DFT-r2SCAN gives tetragonal ZrMn₂Pt₉ in P4/mmm an energy above the hull (EAH) of 8 meV per atom, a cohesion energy of 5.99 eV/atom, a D(E_F) of 0.73 per eV per atom, an unrenormalized Sommerfeld coefficient γ_0 of 20.8 mJ/(mol K²), a ρ of 17.56 g cm⁻³ and a heat of formation with spin-orbit effects included of -0.689 eV/atom. DFT-r2SCAN gives ZrRh6Ga5 in Cmmm an energy above the hull (EAH) of 7 meV per atom, a cohesion energy of 5.17 eV/atom, a D(E_F) of 0.27 per eV per atom, an unrenormalized Sommerfeld coefficient γ_0 of 7.7 mJ/(mol K²) and a ρ of 10.3 g cm⁻³. DFT-r2SCAN predicts that CaZr4Ir5 in P4/mmm has an energy above the hull (EAH) of 60 meV per atom, a cohesion energy of 6.86 eV/atom, a D(E_F) of 0.65 per eV per atom, an unrenormalized Sommerfeld coefficient γ_0 of 15.2 mJ/(mol K²), a ρ of 12.29 g cm⁻³ and a heat of formation with spin-orbit effects included of -0.798 eV/atom. DFT-r2SCAN gives orthorhombic WMo₂Cr₃ in Cmmm an energy above the hull (EAH) of 171 meV per atom, a cohesion energy of 4.78 eV/atom, a D(E_F) of 0.46 per eV per atom, an unrenormalized Sommerfeld coefficient γ_0 of 6.48 mJ/(mol K²), a ρ of 10.79 g cm⁻³ and a heat of formation with spin-orbit effects included of 0.170 eV/atom. r²SCAN+rVV10 predicts that Ba2TeSe3 in Immm has an energy above the hull (EAH) of 43 meV per atom, a cohesion energy of 4.10 eV/atom, a D(E_F) of 0.15 per eV per atom, an unrenormalized Sommerfeld coefficient γ_0 of 2.10 mJ/(mol K²), a ρ of 5.33 g cm⁻³ and a heat of formation with spin-orbit effects included of -1.583 eV/atom. DFT-r2SCAN gives orthorhombic La₅N₄F in Immm an energy above the hull (EAH) of 30 meV per atom, a cohesion energy of 5.82 eV/atom, a D(E_F) of 0.25 per eV per atom, an unrenormalized Sommerfeld coefficient γ_0 of 6.0 mJ/(mol K²) and a ρ of 6.94 g cm⁻³. DFT-r2SCAN gives tetragonal CaY₄Pd₁₅ in P4/mmm an energy above the hull (EAH) of 11 meV per atom, a cohesion energy of 4.81 eV/atom, a D(E_F) of 0.45 per eV per atom, an unrenormalized Sommerfeld coefficient γ_0 of 21.4 mJ/(mol K²) and a ρ of 9.64 g cm⁻³. r²SCAN+rVV10 gives cubic Y₆MgSe₈ in Fm3̄m an energy above the hull (EAH) of 15 meV per atom, a cohesion energy of 5.34 eV/atom, a D(E_F) of 0.23 per eV per atom, an unrenormalized Sommerfeld coefficient γ_0 of 8.2 mJ/(mol K²) and a ρ of 5.32 g cm⁻³.